Calculated properties

r²SCAN run on orthorhombic nickel trialuminide (Pnma) finished: highest phonon energy = 52 meV
PBEsol + spin-orbit coupling run on tetragonal Zn2IrNi (P4/mmm) finished: highest phonon energy = 36 meV
r²SCAN run on tetragonal Cu8Si (I4/mmm) finished: highest phonon energy = 37 meV
r²SCAN run on spinel nickel cobalt sulphide finished: highest phonon energy = 51 meV
r²SCAN run on Sr2CuO4 (I4/mmm) finished: highest phonon energy = 70 meV
PBEsol on HSE06 bands + spin-orbit coupling run on cubic AlGa7P8 (F-43m), electrons finished: highest phonon energy = 56 meV
PBEsol + spin-orbit coupling run on orthorhombic AuCuBa2 (Pmc21) finished: highest phonon energy = 16 meV
r²SCAN run on hexagonal Ag4CaBa (P6/mmm) finished: highest phonon energy = 22 meV
r²SCAN run on delta-Ga3Ni5 finished: highest phonon energy = 37 meV